DFT results

At the DFT (PBE) level, hexagonal columbium carbide (P-6m2) shows a volume of the unit cell of 23.20 Å³ and a number of formula units Z of 1.
According to r2SCAN meta-GGA, trigonal TiVGeSi₃ (P3₁12) has a conventional cell volume (Z = 3) of 245.9 Å³.
According to r2SCAN meta-GGA, cubic FePt₆Cu (Fm-3m) has a volume of the unit cell of 465.3 Å³ and a number of formula units Z of 4.
According to mBEEF, Ti3O (R-3c) has a unit cell volume (hexagonal axes) of 324.6 Å³ and a number of atoms in the cell of 24.
According to HSE06 hybrid DFT, orthorhombic Sc₃GeSe₂ (Immm) has a unit-cell volume of 246.1 Å³ and a number of formula units Z of 2.
According to HSE06+D3, orthorhombic silicon(IV) sulfide (Ibam) has a volume of the conventional unit cell (Z = 4) of 313.7 Å³.
At the HSE06 hybrid DFT level, tetragonal Ga₅As₄Sb (I-4m2) shows a cell volume of 481.6 Å³ and a number of formula units Z of 2.
According to DFT (PBE), monoclinic LuGaAl₂O₆ (Cm) has a volume of the conventional unit cell of 232.0 Å³ and a number of atoms in the cell of 20.